Computed values

hybrid DFT (HSE06) gives the (010) facet of C4H3KN2O4 (C2/c, No. 15) (terminated by O over C, from the bulk band edges) a surface ionization energy of 6.72 eV. DFT (r2SCAN) predicts that Sc3MgIn4 (I4/mmm, No. 139) has a mean Bader basin volume (Sc) of 13.8 Å³, a mean Bader basin volume (Mg) of 7.5 Å³ and a mean Bader basin volume (In) of 32.0 Å³. r2SCAN+rVV10 gives Pt(111) on GaN(10−10) (wurtzite structure) (remark: this method failed its lab check) a work of separation of 2.39 J/m², a work of adhesion (at most twice the metal's surface energy) of 2.39 J/m² and a contact angle of 82 degrees. r2SCAN+rVV10 predicts that the 121Sb Mössbauer spectrum of HoSb (Fm-3m) has an isomer shift against InSb (Sb) of 1.50 mm/s and a quadrupole coupling (Sb) of 0.00 mm/s.